Crystal	Space group	Theory	Convex hull distance ΔE_hull [meV atom⁻¹]	Cohesive energy of the solid [eV per atom]	Mass per unit volume [g cm⁻³]	SOC-corrected formation energy [eV per atom]
In2SnI2Cl2	Immm, No. 71	r2SCAN+rVV10	71	2.80	4.72	-0.746